Calculated properties

Compound; Space group; Theory; Result
monoclinic Cu₆W₄O₁₅; C2/m, No. 12; HSE06 hybrid DFT; volume of the conventional unit cell (50 atoms) 675.0 Å³
Y2Cd3Si2; C2/m; r²SCAN+rVV10; "unit cell volume 296.4 Å³; number of atoms in the cell 14"
orthorhombic CaSi₂; Fddd, No. 70; PET-OMAD-S (machine-learned potential); volume of the unit cell (Z = 8) 478.8 Å³
monoclinic Mn₂Fe₄O₉; C2/c, No. 15; r²SCAN+U; conventional cell volume (Z = 4) 609.6 Å³